Calculations on CuPSe (space group Pnma) with r²SCAN yield a conventional cell volume (Z = 4) of 232.1 Å³.
With r²SCAN, we obtain for Al4AgZnAu4Sr2 (space group C2/m) a cell volume V of 503.5 Å³, a number of formula units Z of 2 and a volume per atom of 20.98 Å³.
Calculations on SrCaPb (space group Pnma) with optB86b-vdW yield a unit cell volume (Z = 4) of 418.3 Å³.
Calculations on NbIrZn (space group Cmcm) with r²SCAN yield a unit cell volume of 188.9 Å³ and a number of formula units Z of 4.
Calculations on BePbSTe (space group I-4m2) with HSE06 yield a unit cell volume of 398.4 Å³ and a number of atoms in the cell of 16.
With r²SCAN+rVV10, we obtain for 4H-Ag a conventional cell volume of 67.80 Å³, a number of atoms in the cell of 4 and a volume per atom of 16.95 Å³.
Calculations on CuAg2PS4 (space group I-42m) with HSE06 yield a unit cell volume (Z = 6) of 981.1 Å³.
With MS2, we obtain for cubic CsI a unit-cell volume of 98.14 Å³, a number of formula units Z of 1 and a volume per atom of 49.07 Å³.
With LDA, we obtain for RhPtMo2 (space group Pmm2) a unit cell volume of 57.41 Å³ and a number of atoms in the cell of 4.
Calculations on Pa2SrBa3O9 (space group P-3m1) with r²SCAN yield a volume of the conventional unit cell (Z = 1) of 270.9 Å³.
With r²SCAN, we obtain for CuLa2AsS5 (space group Ima2) a conventional cell volume (36 atoms) of 764.9 Å³ and a volume per atom of 21.25 Å³.
With r²SCAN+rVV10, we obtain for Al2GaInSb4 (space group I-4) a cell volume V of 484.0 Å³ and a number of formula units Z of 2.
With r²SCAN, we obtain for MoBO3 (space group R-3c) a unit cell volume (hexagonal axes, 30 atoms) of 300.6 Å³.
Calculations on GaP (space group P42/mnm) with PET-OMAD-S (machine-learned potential) yield a cell volume V (8 atoms) of 169.4 Å³.
Calculations on ZrSc2Mg2 (space group Fmmm) with SevenNet-0 (machine-learned potential) yield a cell volume V of 470.8 Å³ and a number of atoms in the cell of 20.
Calculations on Sn4AlHg3 (space group Cmmm) with r²SCAN (remark: doubtful: it relaxed to a cell whose proportions differ from the given one's by over 8%) yield a cell volume (Z = 2) of 402.3 Å³.